Computed values

antifluorite Na2O, at 15 GPa; WC (remark: doubtful); hole conductivity effective mass (directional harmonic mean): 5.569 m_0
3C-SiC, -2.4% biaxial strain in the (001) plane; revTPSS (remark: doubtful); hole conductivity effective mass (directional harmonic mean): 0.497 m_0 [experimental value: unstrained SiC (3C, F-43m): hole mass = 0.45 m_e]